Simulation summary

Na5Mn4O10 (space group P1), metal: Na, role: cathode | r²SCAN+U | V_avg (vs. Na, lower cutoff 1.5 V) 2.30 V | Na storage capacity down to 1.5 V 54 mAh/g | volumetric change when discharged against sodium to a 1.5 V cut-off 6 %